DFT results

tetragonal TiNi6Zn in P4/mmm (compare: mixture) was studied in RPBE against the same mixture relaxed again, where its energy in RPBE above the mixture of its competing phases equals -2 meV per atom.